First-principles data

At the r²SCAN level, HfRu3B in Pm-3m, cubic shows a magnetic moment of 0.00 μB per formula unit.
At the r2SCANh level, CuAl2Sn2As5 in C2, monoclinic shows a magnetic moment of 0.00 μB per formula unit.
According to r²SCAN, BaMnPF in P4/nmm, tetragonal has a magnetic moment of 0.00 μB per formula unit.
At the DFT-LDA level, InCdVBr6 in P312, trigonal (remark: another spin order may be lower) shows a magnetic moment of 2.01 μB per formula unit.
At the r²SCAN level, Ti3WC4 in I4/mmm, tetragonal shows a magnetic moment of 0.00 μB per formula unit.
At the DFT-LDA level, full-Heusler TiCo2Sn shows a magnetic moment of 1.69 μB per formula unit.
At the GGA-PBEsol level, Zn26GaS27 in F-43m, cubic shows a magnetic moment of 0.00 μB per formula unit.
At the r²SCAN level, Y2Zn3 in Cmcm, orthorhombic shows a magnetic moment of 0.42 μB per formula unit.
At the r2SCAN+rVV10 level, HoLuS3 in Cmcm (remark: 4f moments left out) shows a magnetic moment of 0.00 μB per formula unit.
According to r2SCAN+rVV10, InSn2I5 in I4/mcm, tetragonal has a magnetic moment of 0.00 μB per formula unit.
At the r²SCAN level, ScTiFe4Si4 in Pmc21, orthorhombic shows a magnetic moment of 0.00 μB per formula unit.
According to optB86b-vdW, SnTe in Pnma, orthorhombic has a magnetic moment of 0.00 μB per formula unit.
At the r²SCAN level, Sr2Ca3Ge3 in I4cm shows a magnetic moment of 0.00 μB per formula unit.
According to optB86b-vdW, LiOH in P3112 has a magnetic moment of 0.00 μB per formula unit.
At the r2SCAN+SOC level, FePdAs in P4/nmm, tetragonal shows a magnetic moment of 2.79 μB per formula unit.
At the GGA-PBE level, RuNiCu2 in Cm, monoclinic (remark: another spin order may be lower) shows a magnetic moment of 0.58 μB per formula unit.
According to r²SCAN, CaMg5 in P-62m, hexagonal has a magnetic moment of 0.00 μB per formula unit.
At the r²SCAN level, In2SbO5 in Cmcm, orthorhombic shows a magnetic moment of 0.00 μB per formula unit.
At the PBEsol+SOC level, Mn3Sn in Pm-3n, cubic (remark: not the ground state) shows a magnetic moment of 10.40 μB per formula unit.
At the r²SCAN level, NaTiSSe in Pmm2 (remark: another spin order may be lower) shows a magnetic moment of 1.0 μB per formula unit.
At the r2SCAN+rVV10 level, SrCoN in Cmcm, orthorhombic shows a magnetic moment of 0.00 μB per formula unit.
At the r2SCAN+rVV10 level, KYMnS3 in Cmcm shows a magnetic moment of 0.00 μB per formula unit.
According to DFT-LDA, GaVSe4 in Cmmm, orthorhombic has a magnetic moment of 0.00 μB per formula unit.
According to HSE, PbMg2O4 in P4122, tetragonal has a magnetic moment of 0.00 μB per formula unit.